Computed values

compound, symmetry, case, functional, remark, result
tungsten ditelluride/tungsten disulfide van der Waals heterostructure, -, -, r2SCAN+rVV10, -, interface binding energy 17.62 meV Å⁻²; separation between the two sheets 3.666 angstrom; interlayer dipole step -0.069 eV
Be4SeTe3, P-4m2, under an applied pressure of 4 GPa, GFN1-xTB (tight binding), -, frequency of the lowest Γ-point optical mode (negative values denote imaginary frequencies) 94.66 cm-1
"I4/mcm Ta2Ni(110) on P63/mmc Na3P(0001), fit 2", -, -, r2SCAN+rVV10 with HSE06 band edges, this method failed a lab check: a barrier's change between two metals on one substrate, n-type barrier height -0.386 eV; p-type barrier height 1.54 eV
K3SiS3, C2/m, -, r2SCAN+rVV10, -, elastic stiffness constant C46 -2.1 GPa
K3Na3Ni4O8, P1, temperature: 300, Boltzmann equation in the hybrid HSE06, -, "HSE06-BTE average phonon linewidth normalized by frequency at 300 K 4.09 %; ratio of coherences' conductivity κC to total lattice thermal conductivity at 300 K (Boltzmann equation, HSE06) 26.38 %"
Y12Fe6Ge, Im-3, -, DFT (r2SCAN), -, occupation n_4p per Ge atom 3.3; normalized first moment of the occupied Ge 4p projected density of states about EF -2.11 eV
amorphous O66.67Ti33.33, -, "tin atom occupying a titanium site (Sn_Ti), mean over sites, Fermi level at the valence band's top, against grey Sn and ω-Ti", DFT (r2SCAN), the same calculation in HSE06 failed its lab check; a learned potential made the glass, formation energy of the +1 charge state 4.66 eV; formation energy of the 0 charge state 4.98 eV; formation energy of the -1 charge state 7.91 eV; formation energy of the -2 charge state 11.03 eV
Sc2GeAs, Cmcm, -, DFT (r2SCAN), -, electronic density of states at the Fermi level N(EF) 0.32 per eV per atom
TaPdNiTe3, P21/m, -, rVV10, -, "near-Fermi-level density of states (DOS, window half-width ≈ 0.4 eV) 0.507 states/eV per atom; Hill shear modulus 16.05 GPa; Hill-averaged Young's modulus 42.17 GPa; Poisson's ratio (Hill) 0.313"
La3Al2Si2, Immm, -, DFT (r2SCAN), -, elastic stiffness constant C44 40.2 GPa; elastic stiffness constant C55 42.6 GPa; elastic stiffness constant C66 64.7 GPa
Sc2MoN4, P63mc, -, DFT (r2SCAN), -, atomic volume 12.6 Å³ per atom
GaTi4Se4S4, F-43m, -, DFT (r2SCAN), -, mean Ga Bader volume 14.7 Å3; mean Ti Bader volume 9.7 Å3; mean Se Bader volume 28.4 Å3; mean S Bader volume 27.8 Å3
Hf3Co7Ni2, R-3m, -, DFT (r2SCAN), -, bulk resistivity times mean free path along the axis where the product is largest 23.9 ×10⁻¹⁶ Ω m²; transport spin polarization Pt 32 %
Co21B6Sb2, Fm-3m, -, DFT (r2SCAN), -, ε2 at 0.5 eV excluding the intraband (Drude) term 95; ε2 at 0.75 eV excluding the intraband (Drude) term 54; ε2 at 1 eV excluding the intraband (Drude) term 42; ε2 at 1.25 eV excluding the intraband (Drude) term 34; ε2 at 1.5 eV excluding the intraband (Drude) term 27; ε2 at 2 eV excluding the intraband (Drude) term 21
BaCa2MoO6, R-3, -, DFT (r2SCAN), -, main component Vzz of the EFG tensor at O -0.90 ×10²¹ V/m²; O-site field-gradient asymmetry parameter 0.98; magnitude of the O quadrupole coupling constant 0.556 MHz; highest O NQR frequency 0.148 MHz
Sb4Se3S3, Pmc21, -, r2SCAN+rVV10, -, axial strain εa (%) at a volume strain of 1% 0.07; relative change in lattice constant b (%) for a volume expansion of 1% 0.34; percentage change in lattice constant c for a volume change of 1% 0.59
amorphous Si0.68Y0.2Al0.12O0.57N0.85, -, -, r2SCAN+rVV10, a learned potential made the glass, specific mass 3.44 g/cm3
WPt2Au, P4/mmm, -, DFT (r2SCAN), -, elastic stiffness constant C11 394 GPa; elastic stiffness constant C12 144 GPa; elastic stiffness constant C13 180 GPa; elastic stiffness constant C33 303 GPa; elastic stiffness constant C44 64.1 GPa; elastic stiffness constant C66 68.6 GPa
Ba2Ca2Mg, I4/mmm, -, DFT (r2SCAN), -, average Bader charge of Ba 0.79 e; average Bader charge of Mg -1.18 e
KMnSbI6, P312, -, r2SCAN+U+rVV10, -, net spin moment 0.00 μB per atom
La3GdHf4O14, R-3m, -, DFT (r2SCAN), -, ΔEf -3.83 eV per atom
LaVO4, P21/c, "nitrogen atom occupying an oxygen lattice site (N_O), 4e (0.34, 0.61, 0.02)", hybrid DFT (HSE06), further charges may be stable, (3+/1+) CTL above the VBM 1.93 eV; (3+/1+) CTL below the CBM 3.22 eV; (1+/1-) CTL above the VBM 2.23 eV; (1+/1-) CTL below the CBM 2.92 eV
Cu2PdGeSe4, I-42m, -, DFT (r2SCAN), -, ε2 at 0.5 eV excluding the intraband (Drude) term 54; ε2 at 0.75 eV excluding the intraband (Drude) term 16; ε2 at 1 eV excluding the intraband (Drude) term 12; ε2 at 1.25 eV excluding the intraband (Drude) term 6.5; ε2 at 1.5 eV excluding the intraband (Drude) term 10; ε2 at 2 eV excluding the intraband (Drude) term 5.5
ZnGa2GeN4, I-42m, "gallium-on-zinc antisite (Ga_Zn), reservoirs: phases into which the host would decompose", r2SCAN with HSE06 band edges, -, E_form at the VBM (q = +1) -1.76 eV; E_form at the VBM (q = 0) 1.21 eV
Zn3GaRhO6, R3m, -, DFT (r2SCAN), -, elastic stiffness constant C11 278 GPa; elastic stiffness constant C12 160 GPa; elastic stiffness constant C13 125 GPa; elastic stiffness constant C33 281 GPa; elastic stiffness constant C44 43.4 GPa; elastic stiffness constant C14 -2.5 GPa
Pr2O2S, P-3m1, "(11-20) plane strained biaxially by +1.5%, remaining dimensions unchanged", PBEsol+U+SOC, -, computed Eg 2.48 eV
ZnSb2O4, P42/mbc, -, DFT (r2SCAN), -, ε(0) 10.8
HfCo5B2, Immm, -, DFT (r2SCAN), -, main component Vzz of the EFG tensor at Hf -8.38 ×10²¹ V/m²; Hf-site field-gradient asymmetry parameter 0.34; magnitude of the Hf quadrupole coupling constant 683 MHz; highest Hf NQR frequency 145 MHz; main component Vzz of the EFG tensor at B 0.49 ×10²¹ V/m²; B-site field-gradient asymmetry parameter 0.11
Rb2Mn3Se4, Ibam, at T = 300 K, r2SCAN+rVV10, -, cutoff frequency for 50% of the phonon heat transport 40 cm-1; cutoff frequency for 90% of the phonon heat transport 108 cm-1
Ti3S4, P-3m1, -, r2SCAN+rVV10, -, ΔEf -1.59 eV per atom
Rb3Sr(BO3)2, P-3m1, -, DFT (r2SCAN), -, main component Vzz of the EFG tensor at Sr 0.81 ×10²¹ V/m²; Sr-site field-gradient asymmetry parameter 0.00; magnitude of the Sr quadrupole coupling constant 5.97 MHz; highest Sr NQR frequency 0.995 MHz; main component Vzz of the EFG tensor at B 2.66 ×10²¹ V/m²; B-site field-gradient asymmetry parameter 0.00
ScZr2ZnN, P4/mmm, -, DFT (r2SCAN), -, real part of the dielectric function at 633 nm 9.3; imaginary relative permittivity (2nk) at 633 nm 20